Calculated properties

formula  symmetry  case  theory  remark  result
SrSnV2O8  C2/c  point defect Mo_V  r²SCAN with HSE06 band edges  -  number of unpaired electrons (q = +1) 0.00; number of unpaired electrons (q = 0) 1; number of unpaired electrons (q = -1) 0.00
CuAu-I ordered InGaAs2  P-4m2  Ce on In's site  r²SCAN+rVV10 with HSE06 band edges  -  number of unpaired electrons (q = +1) 0.00; number of unpaired electrons (q = 0) 1
rock-salt BaS  -  point defect Na_Ba  r²SCAN+rVV10 with HSE06 band edges  -  number of unpaired electrons (q = +1) 0.00; number of unpaired electrons (q = 0) 1; number of unpaired electrons (q = -1) 0.00
BiSb7Te12  C2/m  V on Sb's site, site 8j at 0.1 0.25 0.81  r²SCAN+rVV10 with HSE06 band edges  further charges may be stable  number of unpaired electrons (q = -1) 3
Y3ONS2  C2/m  point defect V_S, Wyck. 4i, x/a = 0.22, y/b = 0, z/c = 0.15  r²SCAN with HSE06 band edges  further charges may be stable  number of unpaired electrons (q = +2) 0.00; number of unpaired electrons (q = +1) 1; number of unpaired electrons (q = 0) 0.00
cubic BP  -  point defect P_B  r²SCAN with HSE06 band edges  further charges may be stable  number of unpaired electrons (q = +2) 0.00; number of unpaired electrons (q = +1) 1; number of unpaired electrons (q = 0) 0.00
La6WO12  R-3  point defect La_i  r²SCAN with HSE06 band edges  further charges may be stable  number of unpaired electrons (q = +3) 0.00; number of unpaired electrons (q = +2) 1; number of unpaired electrons (q = 0) 1
SrBi6O4(PO4)4  P-1  point defect Li_Sr  r²SCAN with HSE06 band edges  further charges may be stable  number of unpaired electrons (q = 0) 1; number of unpaired electrons (q = -1) 0.00
chalcopyrite ZnGeAs2  -  point defect As_i  r²SCAN with HSE06 band edges  -  number of unpaired electrons (q = +1) 0.00; number of unpaired electrons (q = 0) 1; number of unpaired electrons (q = -1) 0.00
gamma-Sn3N4  -  point defect Al_Sn, 16d site (0.5, 0.5, 0.5)  r²SCAN with HSE06 band edges  further charges may be stable  number of unpaired electrons (q = 0) 1; number of unpaired electrons (q = -1) 0.00
BaMgTe2  Pnma  point defect Li_Mg  r²SCAN+rVV10 with HSE06 band edges  further charges may be stable  number of unpaired electrons (q = 0) 1; number of unpaired electrons (q = -1) 0.00
Ca3AlN3  P21/c  point defect V_Al  r²SCAN with HSE06 band edges  further charges may be stable  number of unpaired electrons (q = +3) 0.00; number of unpaired electrons (q = 0) 1; number of unpaired electrons (q = -3) 0.00
NaBa4Sb3O12  Im-3m  point defect Na_Ba  r²SCAN with HSE06 band edges  further charges may be stable  number of unpaired electrons (q = 0) 1; number of unpaired electrons (q = -1) 0.00
Ba3Al(BO3)3  R-3  point defect Be_B  r²SCAN with HSE06 band edges  -  number of unpaired electrons (q = +1) 0.00; number of unpaired electrons (q = 0) 1; number of unpaired electrons (q = -1) 0.00
rhombohedral SmOF  -  point defect Cl_O  r²SCAN with HSE06 band edges  -  number of unpaired electrons (q = +1) 0.00; number of unpaired electrons (q = 0) 1; number of unpaired electrons (q = -1) 0.00
Cs3LiTi7O16  P1  vanadium on the Li site  r²SCAN with HSE06 band edges  further charges may be stable  number of unpaired electrons (q = +4) 0.00; number of unpaired electrons (q = +3) 1; number of unpaired electrons (q = +2) 2; number of unpaired electrons (q = +1) 3; number of unpaired electrons (q = 0) 4
stibioclaudetite (SbAsO3)  -  point defect O_i  r²SCAN+rVV10 with HSE06 band edges  -  number of unpaired electrons (q = +2) 0.00; number of unpaired electrons (q = +1) 1; number of unpaired electrons (q = 0) 0.00; number of unpaired electrons (q = -2) 0.00
La3YO6  R-3  point defect V_O, 18f lattice site located at 0.03, 0.21, 0.41  r²SCAN with HSE06 band edges  further charges may be stable  number of unpaired electrons (q = +2) 0.00; number of unpaired electrons (q = +1) 1; number of unpaired electrons (q = 0) 0.00
Y2ZnS4  Pnma  point defect Zn_Y, 4a site at (0, 0, 0)  r²SCAN with HSE06 band edges  -  number of unpaired electrons (q = +3) 0.00; number of unpaired electrons (q = 0) 1; number of unpaired electrons (q = -1) 0.00
BaGe4O9  P321  Ge vacancy, site 6g at 0.15 0.66 0.59  r²SCAN with HSE06 band edges  -  number of unpaired electrons (q = +3) 1; number of unpaired electrons (q = +2) 0.00; number of unpaired electrons (q = +1) 1; number of unpaired electrons (q = 0) 0.00; number of unpaired electrons (q = -2) 0.00
Sr2InTaO6  I4/m  point defect Ti_Ta  r²SCAN with HSE06 band edges  further charges may be stable; The perfect crystal gains by a distortion that a defect or a carrier set off in another calculation, so it is probably unstable at 0 K, and these numbers are for the undistorted form  number of unpaired electrons (q = +1) 0.00; number of unpaired electrons (q = 0) 1; number of unpaired electrons (q = -1) 0.00; number of unpaired electrons (q = -2) 1
AlVO4  C2/m  point defect Mg_Al  r²SCAN with HSE06 band edges  -  number of unpaired electrons (q = +1) 0.00; number of unpaired electrons (q = 0) 1; number of unpaired electrons (q = -1) 0.00
Cd2SnGeP4  I-4  Sn on Cd's site, site 2a at 0 0 0  r²SCAN with HSE06 band edges  further charges may be stable  number of unpaired electrons (q = +2) 0.00; number of unpaired electrons (q = +1) 1
rhombohedral BaTiO3  R3m  Ti vacancy  r²SCAN with HSE06 band edges  -  number of unpaired electrons (q = +2) 0.00; number of unpaired electrons (q = +1) 1; number of unpaired electrons (q = 0) 0.00; number of unpaired electrons (q = -4) 0.00